Simulation summary

Calculations on a substitutional Mo impurity at the Ta site in Al$_2$ZnTa (P4/mmm, #123) (site fraction 1/8) with hybrid DFT (HSE06) yield a substitution energy of 0.52 eV.